Computed values

rhombohedral aluminum carbide(0001) surface by band alignment in G0W0 (on r²SCAN's bands) => E_vac − E_VBM (G0W0, lowest-energy surface) 4.99 eV, surface electron affinity χ at the G_0W_0 level 2.59 eV